When a magnesium–aluminum defect pair (Mg_Si–Al_Si) in quartz (SiO2) (P3_221, #154) is calculated with PBE0, the pair binding energy ((Al_Si-Mg_Si)[2-] formed from Al_Si[-] + Mg_Si[-], positive = bound) is -0.28 eV.

We ran DFT-r2SCAN on IrAgTlF6 (C2, #5) and found that its ΔE_hull is 24 meV/atom, its crystal binding energy relative to isolated atoms is 3.60 eV/atom, its ρ is 6.14 g/cm³ and its spin-orbit-corrected formation energy per atom is -1.668 eV/atom.

We ran DFT-r2SCAN on KRb4F6 (R-3c, #167) and found that its saturation magnetization is 0.050 T and its spin polarization of the density of states at the Fermi level is -100 %.

We ran DFT-r2SCAN on Ga4CuIr5 (P4/mmm, #123) and found that its N(EF) with SOC is 0.27 per eV per atom.

We ran r²SCAN+rVV10 on K3LiSe2 (Ibam) and found that its ΔE_hull is 59 meV/atom, its crystal binding energy relative to isolated atoms is 2.93 eV/atom and its ρ is 2.60 g/cm³.

When the MnAs(10-10)/MgO(100) interface is calculated with r²SCAN+rVV10, the minimum atom–atom distance between film and substrate is 2.92 Å and the interface dipole barrier is 0.42 eV.

When a bismuth-on-magnesium antisite defect in BiMg2O6P (Pnma, #62) (site 4c at 0.41 0.25 0.8) is calculated with r²SCAN with HSE06 band edges (remark: further charges may be stable), the ZPL position for hole capture by a center of charge -1 is 4.14 eV, the Franck–Condon relaxation energy on hole trapping by the -1 charge state is 1.08 eV, the ⟨ħω⟩ (h⁺ capture, initial q = -1) is 43 meV, the Huang–Rhys factor S (lower bound, hole capture, q = -1) is 24.8, the classical hole capture barrier (q = -1) is 2.18 eV and the luminescence peak if a centre of charge -1 captures a hole radiatively is 3.06 eV.

When CuHgSCl (Pbam) is calculated with r²SCAN + spin-orbit coupling, the magnitude of the valence-band spin splitting is 0.00 meV, the spin-splitting parameter α of the valence band is 0.00 eV Å, the magnitude of the conduction-band spin splitting is 0.00 meV and the conduction-band spin-splitting coefficient α is 0.00 eV Å.